Computed values

DFT-r2SCAN predicts that tetragonal InAgMg2 (P4/mmm) has a net moment of 0.00 μB/formula unit.
DFT-r2SCAN predicts that orthorhombic PdCsO2 (Cmcm) has a net magnetic moment per f.u. of 1.0 μB.
DFT-r2SCAN gives trigonal PaInRa2O6 (P-3m1) a total magnetic moment of 0.00 μB per formula unit.
DFT-HSE06 gives La3SbO3 (C2/m) a net magnetic moment per f.u. of 0.00 μB.
DFT-r2SCAN predicts that rhombohedral Sm9Si2As8 (R-3m) (remark: 4f moments left out) has a magnetic moment of 0.00 μB per formula unit.
DFT-r2SCAN predicts that orthorhombic BePd2La (Cmcm) has a net moment per formula unit of 0.00 μB.
PBE+U predicts that tetragonal Zn2Fe4K2O7 (P42/mnm) has a total spin moment of 0.00 μB per formula unit.
r2SCAN+rVV10 predicts that OsSBr7 (Cm) has a magnetic moment per formula unit of 0.00 μB.
DFT-HSE06 gives ZrCo4Sn (F-43m) a total magnetic moment of 6.16 μB per formula unit.
DFT-r2SCAN predicts that rhombohedral Ti6Li3B14 (R-3m) has a total magnetic moment per formula unit of 0.00 μB.
DFT-r2SCAN predicts that rhombohedral PtNiY3 (R3) has a magnetic moment of 0.00 μB/formula unit.
r2SCAN+rVV10 gives orthorhombic La2SiP (Cmcm) a magnetic moment per formula unit of 0.00 μB.